Computed values

PET-OMat-S (machine-learned potential) run on tetragonal Nb5Ge3 finished: cell volume V = 544.4 Å³, number of formula units Z = 4
r²SCAN run on Co3Be17Al4 (space group P-43m) finished: cell volume V = 213.6 Å³, number of formula units Z = 1
MACE-MPA-0 (machine-learned potential) run on tetragonal LaCuOSe (lanthanum copper oxyselenide) (space group No. 129) finished: cell volume V = 147.2 Å³, number of formula units Z = 2
r²SCAN run on tetragonal Au1 B1 Se2 (space group No. 122) finished: cell volume V = 303.6 Å³, number of formula units Z = 4, volume per atom = 18.98 Å³